Calculated properties

| Crystal | Space group | System | Theory | Result |
|---|---|---|---|---|
| ScAlN2 | P-4m2 | +2% biaxial strain in the (110) plane | AM05 | energy relative to the unstrained cell 4.100 meV/atom; mean in-plane stress, positive in tension 2.638 GPa |
| La₄SnGe₃ | No. 8 | -3% (010) biaxial strain | PET-OMat-S (machine-learned potential) | energy relative to the unstrained cell 17.86 meV/atom; mean in-plane stress, positive in tension -3.289 GPa |
| Zr₃SSe₅ | No. 156 | +2% (0001) biaxial strain | rVV10 | energy relative to the unstrained cell 7.915 meV/atom; mean in-plane stress, positive in tension 2.403 GPa |
| In2SbAs | P-4m2 | -1% uniaxial strain along [110] | r²SCAN | energy relative to the unstrained cell 0.334 meV/atom; uniaxial stress, positive in tension -0.376 GPa |